SrCuMnGe$_2$ (#5) was studied in r2SCAN (remark: not the ground state), where its net magnetization equals 0.80 μB per atom.
uranium nitride chloride (UNCl) (#129) was studied in LDA, where its net magnetization equals 0.67 μB per atom.
Within r2SCAN, BaCoZnGa$_2$ (#123) is found to have a net magnetization of 0.17 μB per atom.
TiRhCo$_4$ (#216) was studied in r2SCAN (remark: doubtful), where its net magnetization equals 1.13 μB per atom.
Zr12O4N9 (R-3m) was studied in r2SCAN, where its net magnetization equals 0.00 μB per atom.
DyPdCu4 (F-43m) was studied in r2SCAN (remark: 4f moments left out), where its net magnetization equals 0.00 μB per atom.
PtSi2P4 (P21/c) was studied in r2SCAN+rVV10, where its net magnetization equals 0.00 μB per atom.
chromium(II,III) oxide (Cr$_3$O$_4$) (#141) was studied in r2SCAN+U, where its net magnetization equals 0.00 μB per atom.